ZnAl2O4(100)/NaInSe2(10-14) stack by r2SCAN+rVV10 with HSE06 band edges → conduction-band offset (ZnAl2O4 minus NaInSe2) 2.33 eV
PbTi3O7(001)/cubic C(111) stack by r2SCAN+rVV10 with HSE06 band edges → conduction-band offset (PbTi3O7 minus C) -2.71 eV